We ran r2SCAN+DMFT at 600 K, paramagnetic on rock-salt TiN (Fm-3m) and found that its mass enhancement by DMFT is 1.19, its instantaneous local moment by DMFT is 1.415 μB and its paramagnet's gap by DMFT is 0.0 eV. Experimentally, TiN (Fm-3m) has a band gap of 0 eV (rock-salt (B1), a metal, no gap).

We ran PBEsol+DMFT at 600 K with a fixed double counting, paramagnetic on V2Cr2C3 (Cmcm) (double counting: fixed, bands: pbesol, kelvin: 600) and found that its mass enhancement by DMFT is 1.29, its electronic heat capacity coefficient γ by DMFT, per formula unit is 14.4 mJ/(mol K²), its lasting local moment by DMFT is 0.25 μB and its instantaneous local moment by DMFT is 1.945 μB.

When Co3Ni3C (P-3m1) (double counting: fixed, bands: pbesol, kelvin: 600) is calculated with PBEsol+DMFT at 600 K with a fixed double counting, paramagnetic, the mass enhancement by DMFT is 2.07, the electronic heat capacity coefficient γ by DMFT, per formula unit is 83.3 mJ/(mol K²), the paramagnet's largest lasting local moment along one axis by DMFT is 0.88 μB and the largest instantaneous local moment along one axis by DMFT is 1.64 μB.

We ran PBEsol+DMFT at 600 K, paramagnetic on ZrMoN2 (Pnma) and found that its mass enhancement by DMFT is 1.07, its electronic heat capacity coefficient γ by DMFT, per formula unit is 2.6 mJ/(mol K²), its instantaneous local moment by DMFT is 1.684 μB, its lasting local moment by DMFT is 0.09 μB and its paramagnet's gap by DMFT is 0.0 eV.